{"formula": "trigonal calcium zinc antimonide CaZn2Sb2", "sg": "P-3m1", "case": "Sb_i", "xc": "HSE06", "remark": "further charges may be stable", "transition level above valence band (0/-1) [eV]": 0.00, "transition level below conduction band (0/-1) [eV]": 0.50}
{"formula": "bismuthinite (Bi2S3)", "sg": "Pnma", "case": "interstitial Bi", "xc": "r2SCAN+rVV10 with HSE06 band edges", "transition level above valence band (+3/+1) [eV]": 1.34, "transition level below conduction band (+3/+1) [eV]": 0.64}
{"formula": "HfZrO4", "sg": "Pc", "case": "La on Zr's site next to Sr on Hf's site, an ordered alloy", "xc": "r2SCAN", "remark": "the host may rearrange around La_Zr–Sr_Hf(+1)", "transition level above valence band (+1/0) [eV]": 0.01}
{"formula": "MgSO4", "sg": "Pnma", "case": "interstitial Mg", "xc": "HSE06", "remark": "further charges may be stable", "transition level above valence band (+2/0) [eV]": 4.58, "transition level below conduction band (+2/0) [eV]": 3.27}
{"formula": "alpha-GeTe", "sg": "R3m", "case": "As on Te's site", "xc": "HSE06", "transition level above valence band (0/-1) [eV]": 0.00, "transition level below conduction band (0/-1) [eV]": 0.73}
{"formula": "orthorhombic ZnGeN2", "sg": "Pna21", "case": "H_i", "xc": "r2SCAN with HSE06 band edges", "transition level above valence band (+1/-1) [eV]": 3.01, "transition level below conduction band (+1/-1) [eV]": 0.24}
{"formula": "tetragonal ordered Cd0.2Zn0.8Se", "sg": "I-4m2", "case": "V_Se, 4f position, fractional coordinates 0, 0.5, 0.06", "xc": "DD-RSH-CAM", "remark": "further charges may be stable", "transition level above valence band (+2/0) [eV]": 1.28, "transition level below conduction band (+2/0) [eV]": 1.42}
{"formula": "Ag3Sn2Ge3P6", "sg": "I-43m", "case": "C on P's site", "xc": "DD-RSH-CAM", "transition level above valence band (0/-1) [eV]": 0.02, "transition level below conduction band (0/-1) [eV]": 0.38}
{"formula": "wurtzite AlN", "sg": "P63mc", "case": "Hf on Al's site next to Zr on Al's site", "xc": "PBE0", "remark": "at or just beyond a band edge in HSE06", "transition level above valence band (-1/-2) [eV]": 5.99, "transition level below conduction band (-1/-2) [eV]": 0.34}
{"formula": "amorphous Ga2O3", "case": "interstitial Ag, mean over sites", "xc": "HSE06", "remark": "this method failed its lab check; a learned potential made the glass", "transition level above valence band (+2/+1) [eV]": 0.83, "transition level below conduction band (+2/+1) [eV]": 2.92}
{"formula": "monoclinic lithium niobium oxide Li3NbO4", "sg": "P2/c", "case": "N_O, 4g site at (0.27, 0.39, 0.5)", "xc": "HSE06", "remark": "further charges may be stable", "transition level above valence band (+3/+2) [eV]": 1.60, "transition level below conduction band (+3/+2) [eV]": 3.88, "transition level above valence band (+2/-1) [eV]": 1.80, "transition level below conduction band (+2/-1) [eV]": 3.67}
{"formula": "Rb2Pt3S4", "sg": "Fmmm", "case": "N on S's site", "xc": "r2SCAN+rVV10 with HSE06 band edges", "transition level above valence band (+1/0) [eV]": 0.29, "transition level below conduction band (+1/0) [eV]": 2.08, "transition level above valence band (0/-1) [eV]": 1.09, "transition level below conduction band (0/-1) [eV]": 1.28}
{"formula": "La3ZnAlS7", "sg": "P63", "case": "Zn on Al's site", "xc": "r2SCAN with HSE06 band edges", "remark": "further charges may be stable", "transition level above valence band (+1/-1) [eV]": 0.51, "transition level below conduction band (+1/-1) [eV]": 2.80}
{"formula": "orthorhombic Al2SiO5", "sg": "Pnnm", "case": "Si_i", "xc": "HSE06", "transition level above valence band (0/-1) [eV]": 5.28, "transition level below conduction band (0/-1) [eV]": 1.55, "transition level above valence band (-1/-2) [eV]": 5.76, "transition level below conduction band (-1/-2) [eV]": 1.07, "transition level above valence band (-2/-3) [eV]": 6.71, "transition level below conduction band (-2/-3) [eV]": 0.12}
{"formula": "orthorhombic Ba2SiO4", "sg": "Pnma", "case": "O vacancy, site 4c at 0.49 0.25 0.58", "xc": "r2SCAN with HSE06 band edges", "remark": "further charges may be stable; From another starting structure this defect rearranged the whole cell, so a lower form exists, its energies are upper limits, and its levels may be wrong", "transition level above valence band (+1/0) [eV]": 3.26, "transition level below conduction band (+1/0) [eV]": 3.17, "transition level above valence band (0/-1) [eV]": 5.96, "transition level below conduction band (0/-1) [eV]": 0.46, "transition level above valence band (-1/-2) [eV]": 6.03, "transition level below conduction band (-1/-2) [eV]": 0.39}
{"formula": "Y2MgSe4", "sg": "Fd-3m", "case": "interstitial H", "xc": "HSE06", "transition level above valence band (+1/-1) [eV]": 1.47, "transition level below conduction band (+1/-1) [eV]": 0.70}